Crystal  Symmetry  Functional  Remark  Result
In2Te  C2/m  LDA  doubtful  cell volume 340.9 Å³; number of formula units Z 4
WMo  Cmmm  r²SCAN  -  cell volume 63.34 Å³; number of atoms in the cell 4
orthorhombic Pd7GdB2  C222  r²SCAN  -  cell volume 296.6 Å³; number of atoms in the cell 20
orthorhombic ZrPS  Immm  r²SCAN  -  cell volume 217.8 Å³; number of atoms in the cell 12
cubic GaNiW6  Pm-3  r²SCAN  -  cell volume (Z = 1) 120.2 Å³
hexagonal AlCr2Ti4C5  P6_3/mmc  GGA-PBEsol  -  cell volume 247.2 Å³; number of formula units Z 2
trigonal WAlAcO6  P-31c  r²SCAN  -  cell volume 240.5 Å³; number of formula units Z 2
tetragonal Zn3CdSe4  I-42m  MACE-MPA-0 (machine-learned potential)  -  cell volume 403.5 Å³; number of formula units Z 2; volume per atom 25.22 Å³
LiZrPdIn  P4/nmm  GGA-PBEsol  -  cell volume 144.2 Å³; number of formula units Z 2
orthorhombic holmium cobaltite  -  optB88-vdW  -  cell volume 206.0 Å³; number of atoms in the cell 20
triclinic CoCuCl3Br  P1  MACE-MPA-0 (machine-learned potential)  -  cell volume 178.4 Å³; number of atoms in the cell 6
perovskite samarium manganite  -  r²SCAN  -  cell volume 234.2 Å³; number of formula units Z 4
orthorhombic Ga2NbSc  Pmmm  GGA-PBEsol  -  cell volume 67.34 Å³; number of atoms in the cell 4
trigonal Sn3HfS3Se5  P3m1  rVV10  -  cell volume 306.3 Å³; number of formula units Z 1
InGa2As3  I-4m2  PBE+D3  -  cell volume 302.5 Å³; number of formula units Z 2
rhombohedral Sc2GeSe4  R-3m  LDA  -  cell volume (hexagonal axes, 21 atoms) 503.2 Å³